Simulation summary

| Formula | Symmetry | Functional | Result |
|---|---|---|---|
| Gd2S3-type Sc₂O₃ | - | r²SCAN | volume of the unit cell (Z = 4) 208.2 Å³; volume per atom 10.41 Å³ |
| Cu₂AuSn | F4̄3m | GGA-PBE | unit cell volume 265.2 Å³; number of atoms in the cell 16 |
| pyrite IrTe₂ | - | r2SCAN+rVV10 | volume of the unit cell (Z = 4) 271.6 Å³; volume per atom 22.63 Å³ |
| (NH₃OH)₂SiF₆·2H₂O | C2/c | r2SCAN+rVV10 | unit cell volume 763.0 Å³; number of formula units Z 4 |
| ZnTe | F-43m | r²SCAN | volume of the unit cell 228.5 Å³; number of atoms in the cell 8 |
| L12 AgAu3 | Pm-3m | EAM (force field) | volume of the conventional unit cell (Z = 1) 67.22 Å³ |
| NaYbP₂S₆ | P1̄ | rev-vdW-DF2 | conventional cell volume (20 atoms) 442.4 Å³; volume per atom 22.12 Å³ |
| NaAlTe₂ | I4/mcm | GGA-PBE | unit cell volume 480.3 Å³; number of atoms in the cell 16 |
| BaCaBi₃ | Imm2 | r2SCAN+rVV10 | unit cell volume 354.6 Å³; number of formula units Z 2 |
| HfSnO₄ | P4̄m2 | DFT-LDA | unit cell volume (Z = 1) 66.07 Å³ |
| ZnGeSe₂ | R3̄m | GGA-PBE | conventional cell volume (hexagonal axes) 252.8 Å³; number of formula units Z 3; volume per atom 21.07 Å³ |
| CeMg | Pm-3m | GGA-PBEsol | cell volume (Z = 1) 53.05 Å³; volume per atom 26.52 Å³ |